Calculated properties

| Crystal | Space group | Functional | Dimensionless Fröhlich hole–LO-phonon coupling strength | Electron Fröhlich coupling constant |
|---|---|---|---|---|
| ordered Ge0.125Si0.875 | P-43m, #215 | r2SCAN meta-GGA | 0.00017 | 0.00015 |